Simulation summary

PBEsol+DMFT gives Sc3FeO (Pm-3m) an electronic heat capacity coefficient γ of 74.60 mJ/(mol K²).
PBEsol+DMFT gives ZrPt2Ni intermetallic (P4/mmm) an electronic heat capacity coefficient γ of 2.820 mJ/(mol K²).
PBEsol+DMFT gives CoPt3 intermetallic (Pm-3m) (uniaxial strain ε = -1% along [001]) an electronic heat capacity coefficient γ of 75.76 mJ/(mol K²).
PBEsol+DMFT predicts that nickel cobalt boride (NiCo3B2) (Fmm2) has an electronic heat capacity coefficient γ of 31.542 mJ/(mol K²).